Computed values

LDA predicts that CuAsSe (space group P-3m1, trigonal) has a unit cell volume (Z = 2) of 124.9 Å³. r2SCAN predicts that Ta<sub>3</sub>Mo (space group C2/m, monoclinic) has a unit-cell volume of 277.8 Å³ and a number of atoms in the cell of 16. r2SCAN gives InBiTe<sub>2</sub> (space group R-3m, rhombohedral) a cell volume V (hexagonal axes) of 404.7 Å³ and a number of formula units Z of 3. PET-OMAD-S (machine-learned potential) gives Ca2Ta2O7 (space group Fd-3m) a unit cell volume of 1129 Å³, a number of formula units Z of 8 and a volume per atom of 12.83 Å³. PBE gives Bi<sub>2</sub>Si<sub>3</sub>O<sub>9</sub> (space group R3, rhombohedral) a unit-cell volume (hexagonal axes) of 768.2 Å³, a number of atoms in the cell of 42 and a volume per atom of 18.29 Å³. AM05 gives Ti<sub>4</sub>FeRu<sub>3</sub>Al<sub>8</sub> (space group P-43m, cubic) a unit cell volume of 222.6 Å³ and a number of atoms in the cell of 16. MACE-MPA-0 (machine-learned potential) predicts that AlGaSb2 (space group P3m1) has a cell volume V of 119.4 Å³ and a number of atoms in the cell of 4. r²SCAN+rVV10 gives BiZn2RhO5 (space group Cmcm) a volume of the unit cell (Z = 16) of 1752 Å³. MACE-MPA-0 (machine-learned potential) predicts that Ti2V2Ir (space group I4/mmm) has a unit cell volume (10 atoms) of 146.5 Å³. r²SCAN+SOC gives ordered Ba<sub>1.5</sub>Sr<sub>0.5</sub>SnS<sub>4</sub> (space group C2, monoclinic) a cell volume V (28 atoms) of 835.2 Å³. r²SCAN+rVV10 gives Cs<sub>3</sub>Zr<sub>2</sub>I<sub>9</sub> (space group P6<sub>3</sub>/mmc, hexagonal) a unit cell volume of 1191 Å³ and a number of formula units Z of 2. r2SCAN gives ordered In<sub>1.5</sub>Ga<sub>0.5</sub>Te<sub>3</sub> (space group R3, rhombohedral) a unit cell volume (hexagonal axes, 30 atoms) of 946.2 Å³. HSE06 gives BAl<sub>3</sub>P<sub>2</sub>Sb<sub>2</sub> (space group Cm, monoclinic) a unit cell volume (Z = 2) of 350.5 Å³ and a volume per atom of 21.90 Å³. r2SCAN gives LaAu2In2 (space group I4/mmm) a volume of the conventional unit cell of 240.5 Å³, a number of formula units Z of 2 and a volume per atom of 24.05 Å³. AM05 gives Bi2O2Se (space group I4/mmm) a conventional cell volume of 188.7 Å³ and a number of atoms in the cell of 10. r²SCAN+SOC gives SrZnPd<sub>4</sub> (space group Cmmm, orthorhombic) a volume of the unit cell (12 atoms) of 218.7 Å³ and a volume per atom of 18.23 Å³. r2SCAN gives Ba<sub>3</sub>Tl<sub>2</sub>P<sub>4</sub> (space group C2/c, monoclinic) a cell volume (Z = 4) of 1121 Å³. SevenNet-l3i5 (machine-learned potential) predicts that Ti<sub>4</sub>Ag (space group I4/mmm, tetragonal) has a cell volume V (10 atoms) of 173.6 Å³. r²SCAN+rVV10 gives ordered PbSe<sub>0.5</sub>S<sub>0.5</sub> (space group P4/mmm, tetragonal) a cell volume of 110.2 Å³, a number of atoms in the cell of 4 and a volume per atom of 27.55 Å³. r2SCAN predicts that RhPb (space group P6<sub>3</sub>/mmc, hexagonal) has a volume of the conventional unit cell (Z = 2) of 82.48 Å³. SevenNet-l3i5 (machine-learned potential) predicts that shandite-type Co<sub>3</sub>Sn<sub>2</sub>S<sub>2</sub> has a unit cell volume (hexagonal axes, 21 atoms) of 331.5 Å³. SevenNet-l3i5+D3(BJ) (machine-learned potential) predicts that wurtzite BeS (space group P63mc) has a unit cell volume (Z = 2) of 56.41 Å³. r2SCAN gives Ca3MgCdO5 (space group I4mm) a conventional cell volume (Z = 2) of 256.8 Å³. MACE-MPA-0 (machine-learned potential) predicts that KTlSn<sub>2</sub>Br<sub>6</sub> (space group R3, rhombohedral) has a unit cell volume (hexagonal axes, 30 atoms) of 1215 Å³ and a volume per atom of 40.51 Å³. SevenNet-l3i5 (machine-learned potential) predicts that Ir<sub>2</sub>CoNi (space group C2/m, monoclinic) has a cell volume of 103.5 Å³ and a number of atoms in the cell of 8. PBEsol gives Al5BO (space group C2) a volume of the unit cell (Z = 4) of 498.5 Å³. HSE06+D3(BJ) predicts that Sr<sub>2</sub>TeBrCl (space group P3m1, trigonal) has a unit-cell volume (5 atoms) of 161.3 Å³. LDA predicts that SrRhSb (space group P-6m2) has a volume of the conventional unit cell of 74.88 Å³ and a number of formula units Z of 1. LDA gives BaZn<sub>2</sub>AlGe (space group Imm2, orthorhombic) a unit-cell volume of 203.3 Å³, a number of formula units Z of 2 and a volume per atom of 20.33 Å³. LDA gives GeSH<sub>2</sub> (space group Cm, monoclinic) a cell volume V of 133.3 Å³ and a number of formula units Z of 2. PBE predicts that Li<sub>5</sub>C<sub>3</sub>S<sub>2</sub> (space group P-3m1, trigonal) has a volume of the unit cell (20 atoms) of 319.8 Å³. rSCAN predicts that rock-salt RbBr (space group Fm-3m) has a volume of the conventional unit cell of 330.8 Å³ and a number of formula units Z of 4.